Simulation summary

According to DFT (r2SCAN), NbMnBa2O6 (I4/mmm) has a first-step gravimetric CO2 capacity of 4.2 %.